Crystal, Space group, Method, Remark, Result, experiment
amorphous Te76Sb24, -, r2SCAN+rVV10, a learned potential made the glass, volumetric mass density 5.880 g/cm^3; tensile modulus 20.407 GPa; energy of formation 0.050 eV atom⁻¹, -
triclinic NiAu2As2, "P-1, No. 2", r2SCAN+rVV10, -, ρ_calc 11.95 g/cm^3; formation energy with respect to competing phases 28 meV/atom; energy of cohesion 3.88 eV atom⁻¹; DOS at EF 0.31 per eV per atom, -
hexagonal WO2, "P6_3/mmc, No. 194", r2SCAN+rVV10, -, ρ_calc 10.54 g/cm^3; energy of cohesion 6.79 eV atom⁻¹, "WO2 (MoO2 type, monoclinic, P21/c): density 10.82 g/cm³ (X-ray); WO2 (monoclinic, P21/c): cohesive energy 6.6854 eV per atom (0 K)"
amorphous Co53Hf18Ni17Fe12, -, r²SCAN, a learned potential made the glass, density d 10.4 g/cm^3, -
monoclinic KYSn4S10, "C2/m, No. 12", r2SCAN+rVV10, -, ρ_calc 3.71 g/cm^3; formation energy with respect to competing phases 35 meV/atom; energy of cohesion 4.03 eV atom⁻¹, -
orthorhombic BaNb2O6, "Pmma, No. 51", r2SCAN+rVV10, -, ρ_calc 5.53 g/cm^3; formation energy with respect to competing phases 38 meV/atom; energy of cohesion 6.78 eV atom⁻¹, BaNb2O6 (orthorhombic): density 5.44 g/cm³ (298 K)
monoclinic Li3Zn14Ni13Si2O32, "C2/m, No. 12", r2SCAN+U, -, ρ_calc 6.35 g/cm^3; formation energy with respect to competing phases 128 meV/atom, -
monoclinic Hg6S4SeTe, "Cm, No. 8", r²SCAN, -, ρ_calc 7.588 g/cm^3; mean nearest-neighbor separation 2.587 Å; unit cell dimension a 22.36 Å; unit-cell parameter b 4.296 Å; unit-cell parameter c 7.428 Å; lattice parameter β (conventional cell) 109.3 deg, -
D019 MoRh3, P63/mmc, r²SCAN, -, ρ_calc 12.00 g/cm^3; energy of cohesion 5.75 eV atom⁻¹; DOS at EF 0.836 per eV per atom, -
orthorhombic LiSc2O3, "Immm, No. 71", r²SCAN, -, ρ_calc 3.91 g/cm^3; formation energy with respect to competing phases 37 meV/atom; energy of cohesion 6.23 eV atom⁻¹; DOS at EF 0.25 per eV per atom, -
amorphous Sb36Te30As19P15, -, r2SCAN+rVV10, a learned potential made the glass, volumetric mass density 5.503 g/cm^3; tensile modulus 26.2 GPa; ⟨CN⟩ 2.81; mean nearest-neighbour bond distance 2.707 Å; energy of formation 0.0839 eV atom⁻¹, -
SrRhPdSnSb, P4/nmm, r²SCAN, -, ρ_calc 7.87 g/cm^3, -
triclinic Fe3O3(PO4)·3H2O, "P1, No. 1", r2SCAN+U+rVV10, -, ρ_calc 2.93 g/cm^3; formation energy with respect to competing phases 92 meV/atom, Fe3(OH)6PO4 (asowskite): density 2.5 g/cm³
tetragonal Y2ScZn, "P4mm, No. 99", r²SCAN, -, ρ_calc 4.62 g/cm^3, -
tetragonal YCoBi2, "P4/nmm, No. 129", PBEsol, -, ρ_calc 10.19 g/cm^3; mean nearest-neighbor separation 2.865 Å; unit cell dimension a 4.456 Å; unit-cell parameter c 9.291 Å; mean interatomic distance between yttrium and its 13 nearest neighbouring atoms 3.242 Å, -
cubic TiWMn2, "Fm-3m, No. 225", r²SCAN, -, ρ_calc 10.89 g/cm^3; energy of cohesion 4.86 eV atom⁻¹; DOS at EF 0.25 per eV per atom, -
monoclinic ordered CaHf0.5Zr0.5S3, "P2_1/c, No. 14", r²SCAN, -, ρ_calc 4.08 g/cm^3; formation energy with respect to competing phases 29 meV/atom; energy of cohesion 5.43 eV atom⁻¹, -
tetragonal K2CdO2, "I4/mmm, No. 139", HSE06, -, ρ_calc 3.372 g/cm^3; mean nearest-neighbor separation 2.254 Å; unit cell dimension a 3.925 Å; unit-cell parameter c 14.23 Å; mean K-site bond distance (CN = 5) 2.792 Å, -
amorphous HfO2-Ta2O5-Al2O3-Sc2O3 (molar ratio 61.1:20.1:15.3:3.5), -, r2SCAN+rVV10, a learned potential made the glass, volumetric mass density 7.764 g/cm^3; tensile modulus 132.860 GPa; mean number of nearest neighbours around a cation 5.863; mean nearest-neighbour bond distance 2.020 Å; energy of formation -3.402 eV atom⁻¹, -
tetragonal Nb4CrMoB4, "P4/m, No. 83", PBEsol, -, ρ_calc 8.058 g/cm^3; mean nearest-neighbor separation 2.185 Å; unit cell dimension a 5.985 Å; unit-cell parameter c 3.238 Å; mean Mo-site bond distance (CN = 12) 2.647 Å, -
alpha-Si3N4, -, r2SCAN+rVV10, -, ρ_calc 3.20 g/cm^3; formation energy with respect to competing phases -515 meV/atom; energy of cohesion 6.14 eV atom⁻¹, "density 3.2 g/cm³ (α, 300 K), cohesive energy 3993.2 kJ/mol (α)"
orthorhombic CsK2Fe8Te8, "Immm, No. 71", r²SCAN, -, ρ_calc 5.06 g/cm^3; formation energy with respect to competing phases 38 meV/atom; energy of cohesion 3.46 eV atom⁻¹; DOS at EF 0.33 per eV per atom, -
amorphous Al0.5Si0.5O0.91N0.56, -, r2SCAN+rVV10, a learned potential made the glass, volumetric mass density 2.921 g/cm^3; tensile modulus 167.132 GPa; mean number of nearest neighbours around a cation 4.087; mean nearest-neighbour bond distance 1.754 Å; energy of formation -2.294 eV atom⁻¹, -
Rb3Ga2As2, R-3m, vdW-DF-cx, -, ρ_calc 3.42 g/cm^3; formation energy with respect to competing phases 196 meV/atom; DOS at EF 0.40 per eV per atom, -